DFT results

compound, system, theory, remark, result
"substitutional Ga at the SiO2/Si(001) interface, Si site, dimer model", 1.69×10¹⁴ per cm², DFT-r2SCAN, a nearly equal site gives another shift; includes band bending; an idealized interface; this method failed its lab check, "electron potential energy step due to the dopant, SiO2 side minus Si side 0.43 eV"
chlorine interstitial defect at the interface formed by GeO2 on the (111) face of germanium, 1.79×10¹⁴ per cm², DFT-HSE06, another sort of site lies lower; a nearly equal site gives another shift; includes band bending; an idealized interface; this method failed its lab check, "electron potential energy step due to the dopant, GeO2 side minus Ge side 0.62 eV"